Ca2Ni12As7 (space group P-6) by r²SCAN => unit cell volume 285.6 Å³, number of formula units Z 1, volume per atom 13.60 Å³
Li4OCl2 (space group I4/mmm) by vdW-DF3-opt2 => unit cell volume 184.3 Å³, number of formula units Z 2
LaCuTe2 (space group P2/m) by r2SCAN+rVV10 => unit cell volume (Z = 2) 241.7 Å³
monoclinic InO$_3$Sc (space group C2/m) by GGA-PBEsol => unit cell volume (20 atoms) 252.0 Å³